First-principles data

Formula; Space group; Functional; Result
Mn2S3; R-3; r2SCAN; "shear elastic modulus 29.8 GPa; Young's modulus 74.6 GPa; transverse contraction ratio 0.25; theoretical density 3.72 g/cm3; bulk modulus B 48.6 GPa; universal elastic anisotropy (AU) 0.39"
AlSiSe; R-3m; r²SCAN+rVV10; "shear elastic modulus 24 GPa; Young's modulus 60 GPa"
ZrZnIn; Cmmm; r2SCAN; "shear elastic modulus 61.0 GPa; Young's modulus 152 GPa; transverse contraction ratio 0.24; theoretical density 7.67 g/cm3; bulk modulus B 99.0 GPa; universal elastic anisotropy (AU) 0.34"
TaVSi2As2; P4mm; r2SCAN; "shear elastic modulus 114 GPa; Young's modulus 277 GPa; transverse contraction ratio 0.22; theoretical density 7.98 g/cm3; bulk modulus B 162 GPa; universal elastic anisotropy (AU) 0.16"